Computed values

| Crystal | Space group | Functional | Result | experiment |
|---|---|---|---|---|
| EuO₄Ru | Pbcn | r2SCAN shifted to the HSE06 gap | calculated onset above band gap 0.00 eV; onset of direct absorption at 10 per μm 2.52 eV; direct absorption at 589 nm 0.00 per μm; efficiency of an ideal solar cell 0.5 μm thick by direct absorption 12.2 % | - |
| strontium dioxide | I4/mmm | PBEsol | lattice constant a 3.514 Å; lattice constant c 6.615 Å | a = 3.56, c = 6.56 Å (C11 type) |